Calculated properties

| compound | space group | system | method | remark | result |
|---|---|---|---|---|---|
| DyNiBi | F-43m | - | HSE06 hybrid DFT | - | intrinsic charge-carrier density (ni, 300 K) 7.2e+16 cm^-3; intrinsic charge-carrier density (ni, 600 K) 3.9e+18 cm^-3; intrinsic charge-carrier density (ni, 900 K) 1.9e+19 cm^-3 |
| RaSb2O6 | P-31m, No. 162 | (0001) biaxial strain, ε∥ = +3%, ε⊥ = 0 | DFT (PBEsol) | - | strain energy per atom 24.35 meV atom⁻¹; mean biaxial stress (tension positive) 7.783 GPa |
| Ba2CuGe2O7 | P-421m, No. 113 | - | r2SCAN meta-GGA | - | pressure shift rate of the highest-frequency vibrational mode 8.6 cm-1/GPa; Grüneisen constant of the highest-frequency vibration 0.85; minimum mode Grüneisen parameter γ_min (ω ≥ 50 cm-1) -1.1; bulk modulus of elasticity 82 GPa |
| TiTa2C3(103) surface | Immm, No. 71 | - | PET-MAD, on structures that it relaxed and DFT didn't | on (103), with the saddle 0.10 eV below the gas | activation energy for dissociative chemisorption of H2O(g) (ML potential energies and geometries) 0.00 eV |
| Tl3Bi2NpS6 | C2/m, No. 12 | - | r2SCAN+rVV10 | - | electron effective mass for density of states calculations 0.32 m_0; effective density of states for electrons at room temperature 4.6e+18 cm^-3; separation between the lowest conduction band and the next one of the same spin 0.68 eV; effective mass of a hole (m*h) 15 m_0; density-of-states mass md* for holes 8.8 m_0; hole effective density of states (Nv) at room temperature 6.5e+20 cm^-3 |
| LaMgRuIn3 | Pmma, No. 51 | - | r2SCAN meta-GGA | - | real part of the relative permittivity at 633 nm 2.1; ε″(633 nm) 25 |
| HfCoSi3(100) surface | Cmmm, No. 65 | 3.8 Å slab | HSE06 hybrid DFT | doubtful: it includes the strain energy of another functional's geometry | surface energy per unit area 2.01 J m⁻² |
| RbLuO2 | R-3m | - | r2SCAN meta-GGA | - | highest longitudinal-optic (LO) polar mode frequency 501 1/cm |